Simulation summary

| Formula | Space group | Theory | Remark | Result |
|---|---|---|---|---|
| TcCo₂Ru | P3m1, #156 | r2SCAN meta-GGA | - | conventional cell volume 50.20 Å³; number of atoms in the cell 4 |
| SnSiO₄ | F-43m, #216 | rigid-ion Morse (force field) | - | conventional cell volume 540.7 Å³; number of formula units Z 4 |
| Ti₂VMo₅ | I4/mmm, #139 | r2SCAN meta-GGA | - | conventional cell volume 244.0 Å³; number of formula units Z 2 |
| Ga2AlAs2Sb | Cm | PET-MAD-S 1.6 (machine-learned potential) | - | conventional cell volume (24 atoms) 595.4 Å³ |
| Fe₆GaIn | P4/mmm, #123 | HSE06 hybrid DFT | doubtful: it relaxed to a cell whose proportions differ from the given one's by over 8% | conventional cell volume 111.1 Å³; number of formula units Z 1 |
| Ba₆SSe₃Te₂ | C2/m, #12 | HSE06 hybrid DFT | - | conventional cell volume (24 atoms) 916.5 Å³ |
| Ca₃Pd₆Bi₅ | Immm, #71 | r2SCAN meta-GGA | - | conventional cell volume (Z = 2) 639.5 Å³ |
| NbIr₂Co | Ama2, #40 | HSEsol+SOC | - | conventional cell volume (Z = 4) 215.8 Å³ |
| Cs2Ga2O(BO3)2 | P321 | r2SCAN meta-GGA | - | conventional cell volume 640.4 Å³; number of formula units Z 3 |
| BaPtGe | P213 | PET-MAD-S 1.6 (machine-learned potential) | - | conventional cell volume (12 atoms) 315.6 Å³ |
| PbSn₃O₈ | Cmmm, #65 | SevenNet-0 (machine-learned potential) | - | conventional cell volume (Z = 2) 314.2 Å³ |
| Sb₂RuFeO₆ | P4/mmm, #123 | r2SCAN meta-GGA | - | conventional cell volume (Z = 1) 119.5 Å³ |
| Ti₅Mo | P-1, #2 | r2SCAN meta-GGA | - | conventional cell volume (Z = 1) 100.9 Å³ |
| InGa₃Sb₄ | Pm, #6 | r2SCAN meta-GGA | - | conventional cell volume 243.0 Å³; number of formula units Z 1 |
| CdCrF₆ | R-3, #148 | HSE06 hybrid DFT | - | conventional cell volume (hexagonal axes, Z = 3) 353.7 Å³ |
| Cd2HgTe3 | Imm2 | WC | - | conventional cell volume (Z = 2) 405.7 Å³ |
| Pt4ZnCuAl2 | Cmmm | r2SCAN meta-GGA | - | conventional cell volume (Z = 2) 223.5 Å³; volume per atom 13.97 Å³ |
| TaPt₅ | C2/m, #12 | EAM (force field) | - | conventional cell volume (12 atoms) 186.5 Å³; volume per atom 15.54 Å³ |
| ordered Mg₀.₂₅Zn₀.₇₅O | I4/mmm, #139 | DFT (PBEsol) | - | conventional cell volume 154.6 Å³; number of atoms in the cell 16 |
| copper(III) oxide | Cmmm, #65 | r2SCAN meta-GGA | - | conventional cell volume 197.6 Å³; number of atoms in the cell 20 |
| Zn3WN4 | I-42m | PET-OMat-S (machine-learned potential) | - | conventional cell volume 201.0 Å³; number of formula units Z 2 |
| ordered Ta₀.₅Nb₀.₅V₂ | F-43m, #216 | r²SCAN+SOC | - | conventional cell volume 359.7 Å³; number of atoms in the cell 24; volume per atom 14.99 Å³ |
| Ba₃Tb₂P₄S₁₆ | Pbcn, #60 | RPBE | - | conventional cell volume (100 atoms) 2790 Å³; volume per atom 27.90 Å³ |
| Na₂CdF₄ | I-42d, #122 | r2SCAN meta-GGA | - | conventional cell volume (28 atoms) 334.3 Å³ |